Computed values

r²SCAN gives a neutral O vacancy defect in Ca2HfO4 [Pbam, orthorhombic] (site 4g at 0.23 0.04 0, O-rich) a defect formation energy (no ionic relaxation) of 7.11 eV and a change in net magnetic moment of 0.0 Bohr magnetons. r²SCAN predicts that a neutral Ta vacancy defect in Ta2Co [I4/mcm, tetragonal] (Ta-rich) has a defect formation energy (no ionic relaxation) of 4.20 eV. r2SCAN+U predicts that a neutral O vacancy defect in monoclinic titanium monoxide (site 4i at 0.18 0 0.32, O-rich) has a defect formation energy (no ionic relaxation) of 6.54 eV. r²SCAN predicts that a neutral Si vacancy defect in Ta2V3Si [P63/mmc, hexagonal] (Si-rich) (remark: ends as V on Si's site beside a vacancy of V) has a defect formation energy (no ionic relaxation) of 4.60 eV and a change in net magnetic moment of 0.0 Bohr magnetons. r²SCAN predicts that a neutral Ti vacancy defect in Ti6GaC4 [Cmcm, orthorhombic] (site 4c at 0 0.14 0.25, Ti-rich) has a defect formation energy (no ionic relaxation) of 4.10 eV. r²SCAN gives a neutral Ca vacancy defect in Ca19In8N7 [Fm-3m, cubic] (site 48h at 0 0.16 0.16, Ca-rich) a defect formation energy (no ionic relaxation) of 3.16 eV. r²SCAN predicts that a neutral F vacancy defect in SrPdF4 [I4/mcm, tetragonal] (F-rich) has a defect formation energy (no ionic relaxation) of 4.73 eV and a change in net magnetic moment of 1 Bohr magnetons.